At the DFT-r2SCAN level, tetragonal Ca₂CoPt₃Si₄ in P4̄m2 shows a calculated electronic band gap of 0.00 eV.